crystal & symmetry & theory & result \\
\hline
Ca14LaMg & P4/mmm & DFT-r2SCAN & E_hull 40 meV per atom; energy of cohesion 2.15 eV per atom; N(EF) 0.88 per eV per atom; γ_band 33.1 mJ/(mol K²); theoretical density 1.81 g/cm³ \\
tetragonal Pd1 Pt2 Rh6 & P42/mnm & DFT-r2SCAN & E_hull 29 meV per atom; energy of cohesion 5.34 eV per atom; N(EF) 1.59 per eV per atom; γ_band 33.84 mJ/(mol K²); theoretical density 14.47 g/cm³; energy of formation including the spin-orbit interaction 0.002 eV per atom \\
tetragonal As4 Mg1 Pt3 Sr2 & P-4m2 & DFT-r2SCAN & E_hull 90 meV per atom; energy of cohesion 4.29 eV per atom; N(EF) 0.24 per eV per atom; γ_band 5.7 mJ/(mol K²); theoretical density 8.77 g/cm³; energy of formation including the spin-orbit interaction -0.895 eV per atom \\
Mg3NbPt12 & P4/mmm & DFT-r2SCAN & E_hull 2 meV per atom; energy of cohesion 5.66 eV per atom; N(EF) 0.71 per eV per atom; γ_band 26.9 mJ/(mol K²); theoretical density 17.03 g/cm³; energy of formation including the spin-orbit interaction -0.649 eV per atom \\